Simulation summary

When monoclinic Bi(NO3)3 (P2_1/c) is calculated with r2SCAN+rVV10 shifted to the HSE06 gap, the index of refraction at 37° to the a-axis for a wavelength of 589 nm is 1.80, the refractive index n along [010] at λ = 589 nm is 1.83 and the principal refractive index at 589 nm (axis inclined 40° to c) is 1.91.
We ran r2SCAN+U on Ni3TeO8 (P2) and found that its average on-site IFC (Ni) is 328 N/m, its average on-site IFC (Te) is 608 N/m and its average on-site IFC (O) is 219 N/m.